compound	symmetry	functional	remark	result
C₁₃H₁₃AgN₂O₂S	P1̄	r2SCAN+rVV10	-	per-atom electron population of the occupied N(2p) states 3.7; band center ε_2p − E_VBM of occupied N states -4.62 eV; per-atom electron population of the occupied H(1s) states 0.7; band center ε_1s − E_VBM of occupied H states -5.94 eV; per-atom electron population of the occupied S(3p) states 1.5; band center ε_3p − E_VBM of occupied S states -7.62 eV
nickel diphosphide	Pnnm	r²SCAN	-	mean density of states in a window of roughly ±0.2 eV centred on EF 0.199 states/eV per atom
Ba₂FeAs₂	Ibam	HSE	-	calculated smallest direct band-gap energy Eg,dir 0.46 eV
MgB	R3̄m	r2SCAN+rVV10	-	largest phonon frequency in the Brillouin zone 860 cm-1; mean vibrational frequency 422 cm-1; Debye temp. (from avg. phonon frequency) 810 K; largest frequency gap in the phonon band structure 27 cm-1; zero-point vibrational energy (ZPVE) 78.5 meV atom⁻¹; isochoric specific heat capacity (298 K) 1.00 J g⁻¹ K⁻¹
P-6m2 WC(11-20) on Pbca HfO2(011)	-	r2SCAN+rVV10	this method failed a lab check: work of separation	work of separation 2.42 J m⁻²
As2Se3	C2/m	r2SCAN + spin-orbit coupling	The undoped crystal's own electrons and holes change the coefficient by 10 μV/K or more up to 10¹⁸ per cm³ at 600 K and up to 10¹⁹ at 900 K, and the second set's often at heavier doping and lower temperature too. Those values, of which some even have their sign reversed, hang on the gap, and on giving electrons and holes the same relaxation time. r2SCAN usually makes a gap too narrow. HSE06 gives these bands a gap of 1.03 eV	intrinsic σ/τ along the most conductive axis at 600 K 0.024 ×10¹⁸ per Ω m s; intrinsic σ/τ along the most conductive axis at 900 K 0.45 ×10¹⁸ per Ω m s; undoped electrical conductivity over relaxation time along the second principal axis at 600 K 0.012 ×10¹⁸ per Ω m s; undoped electrical conductivity over relaxation time along the second principal axis at 900 K 0.19 ×10¹⁸ per Ω m s; lowest principal conductivity over scattering time at 900 K without doping 0.056 ×10¹⁸ per Ω m s
LaTiPd6	P4/mmm	r²SCAN	-	Ti quadrupolar coupling constant CQ (absolute value) 6.15 MHz; highest ν_NQR(Ti) 1.32 MHz
ordered Mg₀.₅Zn₀.₅S	P3m1	r2SCAN shifted to the HSE06 gap	-	RI (long-wavelength limit) 2.12; ε∞ 4.49; refractive index at a wavelength of 589 nm 2.19; long-wavelength birefringence 0.002; Δn at 589 nm 0.005; Abbe number 21